{"formula": "NiNb4C2S4", "sg": "P2/m", "xc": "r²SCAN", "remark": "metallic, and in good metals electrons carry most of the heat", "bulk-to-shear modulus ratio": 1.61, "P-wave velocity VP [km/s]": 6.44, "transverse wave speed cT [km/s]": 3.76, "Debye-averaged speed of sound [km/s]": 4.17, "Debye temperature θD [K]": 506, "minimum lattice thermal conductivity [W/m-K]": 1.3}
{"formula": "Y5Rh4Pd", "sg": "P4/mmm", "xc": "r²SCAN", "remark": "metallic, and in good metals electrons carry most of the heat", "bulk-to-shear modulus ratio": 3.42, "P-wave velocity VP [km/s]": 4.43, "transverse wave speed cT [km/s]": 2.03, "Debye-averaged speed of sound [km/s]": 2.29, "Debye temperature θD [K]": 250, "minimum lattice thermal conductivity [W/m-K]": 0.64}
{"formula": "KTlCdGeTe4", "sg": "I222", "xc": "r²SCAN+rVV10", "bulk-to-shear modulus ratio": 1.78, "P-wave velocity VP [km/s]": 2.67, "transverse wave speed cT [km/s]": 1.51, "Debye-averaged speed of sound [km/s]": 1.68, "Debye temperature θD [K]": 158, "minimum lattice thermal conductivity [W/m-K]": 0.31}
{"formula": "Zr2Ni3AuAl2", "sg": "P3m1", "xc": "r²SCAN", "remark": "metallic, and in good metals electrons carry most of the heat", "bulk-to-shear modulus ratio": 2.10, "P-wave velocity VP [km/s]": 5.63, "transverse wave speed cT [km/s]": 3.04, "Debye-averaged speed of sound [km/s]": 3.39, "Debye temperature θD [K]": 406, "minimum lattice thermal conductivity [W/m-K]": 1.1}
{"formula": "Sc7Au3N2", "sg": "Cmmm", "xc": "r²SCAN", "remark": "metallic, and in good metals electrons carry most of the heat", "bulk-to-shear modulus ratio": 1.95, "P-wave velocity VP [km/s]": 5.26, "transverse wave speed cT [km/s]": 2.90, "Debye-averaged speed of sound [km/s]": 3.23, "Debye temperature θD [K]": 374, "minimum lattice thermal conductivity [W/m-K]": 0.93}
{"formula": "Sc3PtAuIn3", "sg": "P-6", "xc": "r²SCAN", "remark": "metallic, and in good metals electrons carry most of the heat", "bulk-to-shear modulus ratio": 2.04, "P-wave velocity VP [km/s]": 4.23, "transverse wave speed cT [km/s]": 2.30, "Debye-averaged speed of sound [km/s]": 2.57, "Debye temperature θD [K]": 278, "minimum lattice thermal conductivity [W/m-K]": 0.65}
{"formula": "Cu9GaAl2", "sg": "P4/mmm", "xc": "r²SCAN", "remark": "metallic, and in good metals electrons carry most of the heat", "bulk-to-shear modulus ratio": 3.31, "P-wave velocity VP [km/s]": 5.15, "transverse wave speed cT [km/s]": 2.39, "Debye-averaged speed of sound [km/s]": 2.69, "Debye temperature θD [K]": 349, "minimum lattice thermal conductivity [W/m-K]": 1.0}
{"formula": "ThP2S6", "sg": "P42/m", "xc": "r²SCAN+rVV10", "bulk-to-shear modulus ratio": 2.05, "P-wave velocity VP [km/s]": 3.38, "transverse wave speed cT [km/s]": 1.84, "Debye-averaged speed of sound [km/s]": 2.05, "Debye temperature θD [K]": 206, "minimum lattice thermal conductivity [W/m-K]": 0.45}
{"formula": "CaNiGa3Ge", "sg": "I4mm", "xc": "r²SCAN", "remark": "metallic, and in good metals electrons carry most of the heat", "bulk-to-shear modulus ratio": 1.80, "P-wave velocity VP [km/s]": 4.76, "transverse wave speed cT [km/s]": 2.69, "Debye-averaged speed of sound [km/s]": 2.99, "Debye temperature θD [K]": 343, "minimum lattice thermal conductivity [W/m-K]": 0.84}
{"formula": "V2RhPt9", "sg": "P4/mmm", "xc": "r²SCAN", "remark": "metallic, and in good metals electrons carry most of the heat", "bulk-to-shear modulus ratio": 2.39, "P-wave velocity VP [km/s]": 4.64, "transverse wave speed cT [km/s]": 2.41, "Debye-averaged speed of sound [km/s]": 2.69, "Debye temperature θD [K]": 327, "minimum lattice thermal conductivity [W/m-K]": 0.87}
{"formula": "Y2Co2GeSiC", "sg": "Cm", "xc": "r²SCAN", "remark": "metallic, and in good metals electrons carry most of the heat", "bulk-to-shear modulus ratio": 1.59, "P-wave velocity VP [km/s]": 6.02, "transverse wave speed cT [km/s]": 3.52, "Debye-averaged speed of sound [km/s]": 3.90, "Debye temperature θD [K]": 465, "minimum lattice thermal conductivity [W/m-K]": 1.2}
{"formula": "NbP4O12", "sg": "C2/c", "xc": "r²SCAN", "bulk-to-shear modulus ratio": 1.02, "P-wave velocity VP [km/s]": 4.90, "transverse wave speed cT [km/s]": 3.19, "Debye-averaged speed of sound [km/s]": 3.50, "Debye temperature θD [K]": 441, "minimum lattice thermal conductivity [W/m-K]": 1.1}
{"formula": "Ba4CaMo3O12", "sg": "Immm", "xc": "r²SCAN+U", "bulk-to-shear modulus ratio": 1.68, "P-wave velocity VP [km/s]": 6.44, "transverse wave speed cT [km/s]": 3.71, "Debye-averaged speed of sound [km/s]": 4.12, "Debye temperature θD [K]": 507, "minimum lattice thermal conductivity [W/m-K]": 1.3}
{"formula": "Bi4As2S3", "sg": "P-3m1", "xc": "r²SCAN+rVV10", "bulk-to-shear modulus ratio": 1.55, "P-wave velocity VP [km/s]": 3.28, "transverse wave speed cT [km/s]": 1.93, "Debye-averaged speed of sound [km/s]": 2.14, "Debye temperature θD [K]": 214, "minimum lattice thermal conductivity [W/m-K]": 0.45}
{"formula": "Y7In", "sg": "Fm-3m", "xc": "r²SCAN", "remark": "metallic, and in good metals electrons carry most of the heat", "bulk-to-shear modulus ratio": 1.70, "P-wave velocity VP [km/s]": 3.96, "transverse wave speed cT [km/s]": 2.27, "Debye-averaged speed of sound [km/s]": 2.52, "Debye temperature θD [K]": 238, "minimum lattice thermal conductivity [W/m-K]": 0.47}
{"formula": "type-II clathrate silicon", "xc": "r²SCAN", "bulk-to-shear modulus ratio": 1.65, "P-wave velocity VP [km/s]": 8.63, "transverse wave speed cT [km/s]": 4.99, "Debye-averaged speed of sound [km/s]": 5.54, "Debye temperature θD [K]": 578, "minimum lattice thermal conductivity [W/m-K]": 1.3, "experiment": "Si (cubic, Fd-3m): longitudinal speed of sound 8.98 km/s (0 K), transverse speed of sound 5.344 km/s (0 K); Si (phase not stated): Debye temperature 645 K (listed as high-temperature value)"}
{"formula": "CsYTe4", "sg": "P4/nbm", "xc": "r²SCAN+rVV10", "bulk-to-shear modulus ratio": 1.69, "P-wave velocity VP [km/s]": 3.17, "transverse wave speed cT [km/s]": 1.82, "Debye-averaged speed of sound [km/s]": 2.02, "Debye temperature θD [K]": 181, "minimum lattice thermal conductivity [W/m-K]": 0.34}
{"formula": "ScPd3Au2", "sg": "Cmmm", "xc": "r²SCAN", "remark": "metallic, and in good metals electrons carry most of the heat", "bulk-to-shear modulus ratio": 2.80, "P-wave velocity VP [km/s]": 4.27, "transverse wave speed cT [km/s]": 2.10, "Debye-averaged speed of sound [km/s]": 2.36, "Debye temperature θD [K]": 277, "minimum lattice thermal conductivity [W/m-K]": 0.73}
{"formula": "NaAlAs2O7", "sg": "P21/c", "xc": "r²SCAN", "bulk-to-shear modulus ratio": 1.85, "P-wave velocity VP [km/s]": 6.32, "transverse wave speed cT [km/s]": 3.54, "Debye-averaged speed of sound [km/s]": 3.94, "Debye temperature θD [K]": 518, "minimum lattice thermal conductivity [W/m-K]": 1.5}
{"formula": "Sc6Ni5Pt", "sg": "Cmmm", "xc": "r²SCAN", "remark": "metallic, and in good metals electrons carry most of the heat", "bulk-to-shear modulus ratio": 2.49, "P-wave velocity VP [km/s]": 5.34, "transverse wave speed cT [km/s]": 2.73, "Debye-averaged speed of sound [km/s]": 3.06, "Debye temperature θD [K]": 361, "minimum lattice thermal conductivity [W/m-K]": 0.95}
{"formula": "Ir2MnAl", "sg": "P4/mmm", "xc": "r²SCAN", "remark": "metallic, and in good metals electrons carry most of the heat", "bulk-to-shear modulus ratio": 2.05, "P-wave velocity VP [km/s]": 5.20, "transverse wave speed cT [km/s]": 2.83, "Debye-averaged speed of sound [km/s]": 3.15, "Debye temperature θD [K]": 392, "minimum lattice thermal conductivity [W/m-K]": 1.1}
{"formula": "Pd3Ge4", "sg": "R-3m", "xc": "r²SCAN", "remark": "metallic, and in good metals electrons carry most of the heat", "bulk-to-shear modulus ratio": 4.01, "P-wave velocity VP [km/s]": 4.41, "transverse wave speed cT [km/s]": 1.91, "Debye-averaged speed of sound [km/s]": 2.16, "Debye temperature θD [K]": 248, "minimum lattice thermal conductivity [W/m-K]": 0.68}
{"formula": "La2RuAgC", "sg": "P4/mmm", "xc": "r²SCAN", "remark": "metallic, and in good metals electrons carry most of the heat", "bulk-to-shear modulus ratio": 2.52, "P-wave velocity VP [km/s]": 4.45, "transverse wave speed cT [km/s]": 2.27, "Debye-averaged speed of sound [km/s]": 2.54, "Debye temperature θD [K]": 268, "minimum lattice thermal conductivity [W/m-K]": 0.63}
{"formula": "La3NS3", "sg": "Pnma", "xc": "r²SCAN", "bulk-to-shear modulus ratio": 1.87, "P-wave velocity VP [km/s]": 4.25, "transverse wave speed cT [km/s]": 2.38, "Debye-averaged speed of sound [km/s]": 2.65, "Debye temperature θD [K]": 272, "minimum lattice thermal conductivity [W/m-K]": 0.60}
{"formula": "LaMg3As3", "sg": "R-3", "xc": "r²SCAN+rVV10", "bulk-to-shear modulus ratio": 1.57, "P-wave velocity VP [km/s]": 5.11, "transverse wave speed cT [km/s]": 3.00, "Debye-averaged speed of sound [km/s]": 3.32, "Debye temperature θD [K]": 336, "minimum lattice thermal conductivity [W/m-K]": 0.71}
{"formula": "CaC12", "sg": "P6/mmm", "xc": "r²SCAN+rVV10", "remark": "metallic, and in good metals electrons carry most of the heat", "bulk-to-shear modulus ratio": 1.48, "P-wave velocity VP [km/s]": 10.8, "transverse wave speed cT [km/s]": 6.47, "Debye-averaged speed of sound [km/s]": 7.16, "Debye temperature θD [K]": 1007, "minimum lattice thermal conductivity [W/m-K]": 3.0}
{"formula": "Ba2ZnSi2S7", "sg": "C2/c", "xc": "r²SCAN+rVV10", "bulk-to-shear modulus ratio": 2.16, "P-wave velocity VP [km/s]": 4.57, "transverse wave speed cT [km/s]": 2.44, "Debye-averaged speed of sound [km/s]": 2.73, "Debye temperature θD [K]": 278, "minimum lattice thermal conductivity [W/m-K]": 0.61}
{"formula": "V3SbO9", "sg": "Cc", "xc": "r²SCAN", "bulk-to-shear modulus ratio": 0.91, "P-wave velocity VP [km/s]": 2.88, "transverse wave speed cT [km/s]": 1.92, "Debye-averaged speed of sound [km/s]": 2.10, "Debye temperature θD [K]": 244, "minimum lattice thermal conductivity [W/m-K]": 0.57}
{"formula": "La2Cr2Si2N", "sg": "C2/m", "xc": "r²SCAN", "remark": "metallic, and in good metals electrons carry most of the heat", "bulk-to-shear modulus ratio": 1.44, "P-wave velocity VP [km/s]": 5.65, "transverse wave speed cT [km/s]": 3.39, "Debye-averaged speed of sound [km/s]": 3.75, "Debye temperature θD [K]": 421, "minimum lattice thermal conductivity [W/m-K]": 0.98}
{"formula": "Sr2BiFeO6", "sg": "P21/c", "xc": "r²SCAN+U", "bulk-to-shear modulus ratio": 2.03, "P-wave velocity VP [km/s]": 6.00, "transverse wave speed cT [km/s]": 3.27, "Debye-averaged speed of sound [km/s]": 3.65, "Debye temperature θD [K]": 459, "minimum lattice thermal conductivity [W/m-K]": 1.2}
{"formula": "BaSr4InAl5", "sg": "P-6m2", "xc": "r²SCAN", "remark": "metallic, and in good metals electrons carry most of the heat", "bulk-to-shear modulus ratio": 1.69, "P-wave velocity VP [km/s]": 4.07, "transverse wave speed cT [km/s]": 2.34, "Debye-averaged speed of sound [km/s]": 2.60, "Debye temperature θD [K]": 249, "minimum lattice thermal conductivity [W/m-K]": 0.50}
{"formula": "SrCaGaGeN", "sg": "P21/m", "xc": "r²SCAN", "bulk-to-shear modulus ratio": 1.49, "P-wave velocity VP [km/s]": 4.99, "transverse wave speed cT [km/s]": 2.97, "Debye-averaged speed of sound [km/s]": 3.29, "Debye temperature θD [K]": 351, "minimum lattice thermal conductivity [W/m-K]": 0.78}